DFT results

At the r²SCAN+U level, Ba4FeIr2O10 (Cmc2_1, orthorhombic) shows a log moment slope with log volume of 0.02 and a hydrostatic bulk modulus of 105 GPa. According to r²SCAN+U, Ag2Mn3(P2O7)2 (P-1, triclinic) has a log moment slope with log volume of 0.03 and a hydrostatic bulk modulus of 99.8 GPa. According to DFT-r2SCAN, Sc2NiAgC (P4/mmm, tetragonal) has a log moment slope with log volume of 8.92 and a hydrostatic bulk modulus of 125 GPa. At the r²SCAN+rVV10 level, AgNb3VS8 (R3m, rhombohedral) shows a log moment slope with log volume of 0.80 and a hydrostatic bulk modulus of 48.4 GPa. According to DFT-r2SCAN, La2MoCrC3 (Cm, monoclinic) has a log moment slope with log volume of 3.78 and a hydrostatic bulk modulus of 114 GPa. At the r²SCAN+U level, NbVO4 (C222_1, orthorhombic) shows a log moment slope with log volume of 0.21 and a hydrostatic bulk modulus of 162 GPa. At the DFT-r2SCAN level, YCrPt6 (P4/mmm, tetragonal) shows a log moment slope with log volume of 0.64 and a hydrostatic bulk modulus of 205 GPa. At the DFT-r2SCAN level, CuPt3O6 (Cmmm) shows a log moment slope with log volume of 0.31 and a hydrostatic bulk modulus of 218 GPa.